r2SCAN meta-GGA predicts that CaAgF4 in I4/mcm has a modulus of elasticity in shear of 35.2 GPa, a tensile modulus of 92.2 GPa, a negative ratio of transverse to axial strain of 0.31, a density ρ of 4.54 g/cc, a bulk modulus of elasticity of 80.4 GPa and a universal anisotropy index A^U of 0.06. PBEsol+D3(BJ) gives HgLi2Se4Si in #40 (remark: doubtful: it includes the strain energy of another functional's geometry) a formation enthalpy of -0.71 eV/atom.